DFT results

With r2SCAN+rVV10, we obtain for the (010) surface of CdBeS$_{2}$ [Pna2$_{1}$] a surface semilocal EA of 3.44 eV and a surface ionization potential (semilocal DFT) of 6.47 eV.

Calculations on VMnPd4 [Pmmm] with r2SCAN meta-GGA (remark: metallic, and in good metals electrons carry most of the heat) yield a ratio of bulk modulus to shear modulus of 2.56, a longitudinal speed of sound of 4.96 km s⁻¹, a sound velocity v$_{T}$ (shear mode) of 2.51 km s⁻¹, an average elastic wave velocity v$_{m}$ of 2.82 km s⁻¹, a characteristic Debye temperature Θ of 343 K and a minimum phonon thermal conductivity of 0.93 W/mK.

Calculations on YPd$_{4}$Cu$_{3}$ [P4/mmm] with r2SCAN meta-GGA yield a shear modulus μ of 46.1 GPa, a Young's modulus of 125 GPa, a Poisson coefficient of 0.36, a density ρ of 9.78 g cm⁻³, a bulk modulus B of 144 GPa and a universal anisotropy index A^U of 1.4.

Calculations on Ba$_{3}$Sr$_{3}$Sb$_{4}$As$_{2}$ [P-62m] with r2SCAN+rVV10 yield an elastic constant C$_{11}$ of 59.6 GPa, an elastic constant C$_{12}$ of 28.3 GPa, an elastic constant C$_{13}$ of 21.1 GPa, an elastic constant C$_{33}$ of 62.5 GPa and an elastic constant C$_{44}$ of 23.1 GPa.

With r2SCAN meta-GGA, we obtain for SrPdP$_{2}$O$_{7}$ [Imma] a Sr-site V$_{zz}$ of -6.58 ×10²¹ V/m², an EFG asymmetry parameter η at the Sr site of 0.38, a Sr quadrupolar coupling magnitude of 48.6 MHz, a highest-frequency Sr NQR line of 8.00 MHz, a P-site V$_{zz}$ of 5.01 ×10²¹ V/m² and an EFG asymmetry parameter η at the P site of 0.71.

With r2SCAN+rVV10, we obtain for Zn$_{2}$SnTe$_{4}$ [P-42m] (calculated at 600 K) a κ$_{L}$ along a of 2.1 W/mK, a κ$_{L}$ along b of 2.1 W/mK and a κ$_{ph}$ ∥ c of 2.5 W/mK.

Calculations on Mg$_{2}$Cd$_{2}$STe$_{3}$ [Cm] ((001) in-plane biaxial strain of -1.2%) with r2SCAN meta-GGA (remark: without LO-TO splitting) yield a top zone-centre optical mode of 289 cm^-1.

Calculations on Lu3FeCo2C3 [P-4m2] (double counting: fixed, bands: r2scan, kelvin: 600) with r2SCAN+DMFT at 600 K with a fixed double counting, paramagnetic yield a DMFT gap in the paramagnetic phase of 0.0 eV, a DMFT long-time local moment along one axis in the paramagnetic state, maximum over sites of 1.01 μ_B and a largest DMFT instantaneous local moment m$_{inst}$ along the spin quantisation axis of 1.93 μ_B.

With r2SCAN meta-GGA, we obtain for PaPdGa$_{4}$Sn [I4/mmm] a calculated VBM–CBM gap of 0.00 eV.

Calculations on CaBiO$_{3}$ [R3] (calculated at 300 K) with r2SCAN meta-GGA yield an intragrain lattice thermal conductivity along a for a grain size of 100 nm of 2.5 W/mK, a κ$_{L}$ ∥ b (within one 100 nm grain) of 2.5 W/mK and an intragranular κ$_{lat}$ along the c axis (grain size 100 nm) of 2.1 W/mK.

With DFT (PBEsol), we obtain for ScGe$_{3}$O$_{6}$H$_{3}$ [R3m] a reciprocal of the direction-averaged inverse hole effective mass of 3.538 mₑ.

Calculations on C$_{10}$H$_{18}$BF$_{3}$NO$_{3}$PS [P-1] with r2SCAN+rVV10 yield an electron occupation of the 3p subshell per sulfur atom of 1.4, a S 3p-band center vs. VBM (occupied states) of -6.38 eV, an electron occupation of the 2p subshell per fluorine atom of 5.1 and a F 2p-band center vs. VBM (occupied states) of -6.33 eV.

Calculations on Ba3AlSn2 [Pnma] with r2SCAN meta-GGA yield an Al-site V$_{zz}$ of 0.62 ×10²¹ V/m², an EFG asymmetry parameter η at the Al site of 0.53, an Al quadrupolar coupling magnitude of 2.21 MHz and a highest-frequency Al NQR line of 0.632 MHz.

With r2SCAN meta-GGA, we obtain for a Mg–La defect pair (Mg$_\text{Hf}$–La$_\text{Hf}$) in hafnia [Pca2$_{1}$] (remark: the host may rearrange around La_Hf–Mg_Hf(+2); the host may rearrange around La_Hf–Mg_Hf(+1)) a charge-state transition level (+2/+1) referenced to the VBM of -0.25 eV.

With HSE06 hybrid DFT, we obtain for Cs$_{2}$MnRhH$_{6}$ [P-3m1] a calculated single-spin-channel band gap of 3.61 eV.

With r2SCAN meta-GGA, we obtain for RbH$_{3}$P$_{2}$O$_{6}$ [P-1] a VB1–VB2 splitting of 0.31 eV.